Simulation summary

| Compound | Space group | Theory | Remark | Result |
|---|---|---|---|---|
| Ga3Bi3TeSe5 | Cm | PBEsol | - | volume of the unit cell 619.4 Å³; number of formula units Z 2; volume per atom 25.81 Å³ |
| Sb<sub>5</sub>Al<sub>3</sub>P<sub>4</sub>As<sub>4</sub> | P1 | PBE+D3(BJ) | doubtful: it relaxed to a cell whose proportions differ from the given one's by over 8% | unit cell volume (Z = 1) 367.9 Å³; volume per atom 23.00 Å³ |
| Ti3Pt2NiGe3 | Imm2 | r2SCAN+rVV10 | - | volume of the conventional unit cell (Z = 2) 297.2 Å³ |
| PbCdSe<sub>2</sub> | P-4m2 | PBEsol | - | unit cell volume (8 atoms) 263.0 Å³ |